Computed values

Crystal  Symmetry  Functional  Result
CrPO4  Pnma  r2SCAN+U  K_0 90 GPa
Ba2RhPtBi4  Amm2  r2SCAN+rVV10  DOS at E_F with SOC 0.38 per eV per atom